monoclinic Y2V4Al3C3 [C2/c] by r2SCAN -> ΔE_hull 1 meV/atom, cohesive energy per atom 5.65 eV atom⁻¹, electronic DOS g(E_F) 0.65 per eV per atom, band-structure Sommerfeld coefficient γ_band 18.5 mJ/(mol K²), volumetric mass density 4.84 g/cm^3
Fe2(SO4)3 [R-3] by r²SCAN+U -> S_vib(50 K) 20 J/(mol K), S_vib(100 K) 75 J/(mol K), S_vib(200 K) 187 J/(mol K), S_vib(298 K) 284 J/(mol K), S_vib(600 K) 507 J/(mol K), S_vib(1000 K) 700 J/(mol K); vs measured: standard entropy 307.5 J/(mol K) (298.15 K)
full-Heusler Co2CrGa by r2SCAN -> S_vib(50 K) 4.8 J/(mol K), S_vib(100 K) 25.6 J/(mol K), S_vib(200 K) 72.4 J/(mol K), S_vib(298 K) 107.2 J/(mol K), S_vib(600 K) 173.6 J/(mol K), S_vib(1000 K) 223.6 J/(mol K)
L12 TiIr3 [Pm-3m] by PBEsol -> minimum optical phonon frequency ω_min at the Γ point (imaginary modes negative) 133.7 1/cm, direction-averaged CLTE at 300 K 6.525 10⁻⁶/K, mean Gruneisen parameter ⟨γ⟩ (300 K) 2.272, C_p at 300 K 97.28 J/(mol K), absolute entropy at 298.15 K 130.20 J/(mol K)
rhombohedral TiNb2In2 [R-3m] by r2SCAN -> ΔE_hull 76 meV/atom, cohesive energy per atom 4.56 eV atom⁻¹, electronic DOS g(E_F) 0.50 per eV per atom, band-structure Sommerfeld coefficient γ_band 5.95 mJ/(mol K²), volumetric mass density 8.04 g/cm^3
tetragonal Ba2Ir3AuSn4 [P-4m2] by r2SCAN -> ΔE_hull 73 meV/atom, cohesive energy per atom 4.68 eV atom⁻¹, electronic DOS g(E_F) 0.66 per eV per atom, band-structure Sommerfeld coefficient γ_band 15.6 mJ/(mol K²), volumetric mass density 10.51 g/cm^3, formation enthalpy with spin-orbit coupling -0.477 eV atom⁻¹
monoclinic Ca8Pd2Sb [C2/m] by r2SCAN -> ΔE_hull 105 meV/atom, cohesive energy per atom 2.98 eV atom⁻¹, electronic DOS g(E_F) 0.55 per eV per atom, band-structure Sommerfeld coefficient γ_band 14.3 mJ/(mol K²), volumetric mass density 3.17 g/cm^3, formation enthalpy with spin-orbit coupling -0.491 eV atom⁻¹
CrCoRh2 [I4/mmm] by r2SCAN -> ΔE_hull 46 meV/atom, cohesive energy per atom 4.84 eV atom⁻¹, electronic DOS g(E_F) 0.72 per eV per atom, band-structure Sommerfeld coefficient γ_band 6.76 mJ/(mol K²), volumetric mass density 9.99 g/cm^3
tetragonal LaMgAgGe2 [I-4m2] by r2SCAN -> ΔE_hull 4 meV/atom, cohesive energy per atom 3.83 eV atom⁻¹, electronic DOS g(E_F) 0.57 per eV per atom, band-structure Sommerfeld coefficient γ_band 6.80 mJ/(mol K²), volumetric mass density 6.43 g/cm^3
monoclinic Ag2CdSiTe3S [Cm] by r²SCAN+rVV10 -> C_V at 50 K 92.0 J/(mol K), C_V at 100 K 142.4 J/(mol K), C_V at 200 K 176.8 J/(mol K), C_V at 298 K 188.0 J/(mol K), C_V at 600 K 196.8 J/(mol K), C_V at 1000 K 198.4 J/(mol K)
orthorhombic Y3Au4Al4 [Immm] by r2SCAN -> ΔE_hull 1 meV/atom, cohesive energy per atom 4.51 eV atom⁻¹, electronic DOS g(E_F) 0.50 per eV per atom, band-structure Sommerfeld coefficient γ_band 13.0 mJ/(mol K²), volumetric mass density 8.77 g/cm^3, formation enthalpy with spin-orbit coupling -0.878 eV atom⁻¹
tetragonal La2Ni4P3 [I-4m2], (100)-oriented surface, 3.9-Å-thick slab by PBEsol+DMFT -> Sommerfeld coefficient γ 31.563 mJ/(mol K²)
cubic Sr2CaRuO6 [Fm-3m] by PBEsol+DMFT (remark: not the ground state) -> Sommerfeld coefficient γ 49.18 mJ/(mol K²)
tetragonal MnNi2AuN [P4/mmm] by r2SCAN -> ΔE_hull 0.0 meV/atom, cohesive energy per atom 4.42 eV atom⁻¹, electronic DOS g(E_F) 0.42 per eV per atom, band-structure Sommerfeld coefficient γ_band 4.95 mJ/(mol K²), volumetric mass density 10.97 g/cm^3, formation enthalpy with spin-orbit coupling -0.275 eV atom⁻¹
rhombohedral BaPdCuSi [R3m] by r2SCAN -> ΔE_hull 96 meV/atom, cohesive energy per atom 4.18 eV atom⁻¹, electronic DOS g(E_F) 0.39 per eV per atom, band-structure Sommerfeld coefficient γ_band 3.68 mJ/(mol K²), volumetric mass density 6.28 g/cm^3
Nb3Te2 [I4/mmm] by r²SCAN+rVV10, quasi-harmonic to first order, at constant pressure, with the electrons' part, if any -> r2SCAN isobaric heat capacity at 300 K 121.5 J/(mol K)